Computed values

* VS2F5 in #1: HSE calculated minimum direct band gap 0.95 eV
* romarchite (tin(II) oxide): revPBE calculated minimum direct band gap 1.83 eV; vs experiment: smallest direct gap 2.5 eV
* cadmoselite (cadmium(II) selenide), at the r2SCAN+rVV10 geometry: HISS calculated minimum direct band gap 1.97 eV; vs experiment: band gap 1.7 eV (300 K)
* C24H31BN9Tl in R3m: HSE calculated minimum direct band gap 5.30 eV, bandgap calculated with spin–orbit coupling (SOC) 5.29 eV, calculated Eg^dir (with SOC) 5.29 eV
* C10H10AgN3O5 in #2: HSE calculated minimum direct band gap 4.03 eV, bandgap calculated with spin–orbit coupling (SOC) 3.90 eV
* Ca2PaN3 in Cmcm: HSE calculated minimum direct band gap 1.85 eV, bandgap calculated with spin–orbit coupling (SOC) 1.71 eV
* Yb3Al5O12 garnet: HSE calculated minimum direct band gap 5.05 eV
* AuCrO2 in #166: HSE calculated minimum direct band gap 2.79 eV, bandgap calculated with spin–orbit coupling (SOC) 2.13 eV
* ordered Mg0.25Hg0.75As4 in #1: HSE calculated minimum direct band gap 1.18 eV
* Rb2PaI5F in #107: HSE calculated minimum direct band gap 3.10 eV
* BiMnSbO6 in #163: HSE calculated minimum direct band gap 2.59 eV, bandgap calculated with spin–orbit coupling (SOC) 2.27 eV
* C10H10Cl2N6O2Zn in #11: HSE calculated minimum direct band gap 3.85 eV, bandgap calculated with spin–orbit coupling (SOC) 3.83 eV
* Nb2OsPtSn2 in #122: r²SCAN calculated minimum direct band gap 0.81 eV, bandgap calculated with spin–orbit coupling (SOC) 0.64 eV
* Cu2MnGeS4 in #121: HSE calculated minimum direct band gap 1.92 eV; vs experiment: Cu2MnGeS4 (Pmn21): band gap 1.9 eV
* Rb2PbCdCl6 in Fm-3m: HSE calculated minimum direct band gap 4.36 eV, bandgap calculated with spin–orbit coupling (SOC) 3.21 eV, calculated Eg^dir (with SOC) 4.08 eV
* SrInPuO6 in P-31c: HSE calculated minimum direct band gap 3.04 eV
* graftonite-type trimanganese bis(orthophosphate): HSE calculated minimum direct band gap 4.54 eV
* LiVN2 in #33: HSE calculated minimum direct band gap 2.69 eV, bandgap calculated with spin–orbit coupling (SOC) 2.28 eV
* CsKCrO4 in #11: HSE calculated minimum direct band gap 4.66 eV, bandgap calculated with spin–orbit coupling (SOC) 4.66 eV
* Rb2CeAg2Se4 in #12: HSE calculated minimum direct band gap 1.42 eV, bandgap calculated with spin–orbit coupling (SOC) 1.03 eV, calculated Eg^dir (with SOC) 1.30 eV
* KPbNpCl6 in P-31c: HSE calculated minimum direct band gap 3.81 eV
* TiSn2O6 in #136: HSE calculated minimum direct band gap 3.56 eV
* Bi3O4Cl in #15: HSE06+D3 calculated minimum direct band gap 3.58 eV
* ilmenite-type lithium metaarsenate: HSE calculated minimum direct band gap 6.06 eV